DFT results

Formula, Symmetry, Functional, Result
Fe3Ga2, R-3m, DFT (r2SCAN), "unit-cell volume (hexagonal axes, 30 atoms) 411.0 Å³"
NbSe2, Pa-3, rev-vdW-DF2, volume of the unit cell 259.5 Å³; number of formula units Z 4
Sn2NbTe4, C2/m, DFT (PBEsol), cell volume 409.2 Å³; number of atoms in the cell 14
YNi3, Pm-3m, r²SCAN+rVV10, cell volume 55.41 Å³; number of atoms in the cell 4
CaAuZn, Pnma, DFT (PBEsol), unit cell volume (12 atoms) 246.8 Å³
Cu5Sn, R32, DFT (PBEsol), "cell volume (hexagonal axes, 18 atoms) 233.9 Å³"
HfSnS4, P2/m, HSE06+D3(BJ), unit cell volume (6 atoms) 130.1 Å³; volume per atom 21.68 Å³
CaCo6P4, P-6m2, DFT (r2SCAN), conventional cell volume (Z = 1) 127.8 Å³
Al4AsP3, Pm-3m, DFT (PBE), conventional cell volume (8 atoms) 135.5 Å³
LuCuSe2, R-3m, rev-vdW-DF2, "unit-cell volume (hexagonal axes, Z = 3) 330.2 Å³"
HfTi3, Cmcm, DFT (r2SCAN), volume of the unit cell 297.7 Å³; number of formula units Z 4
Ce5C2Br9, Pnma, r²SCAN+U, unit cell volume 1872 Å³; number of atoms in the cell 64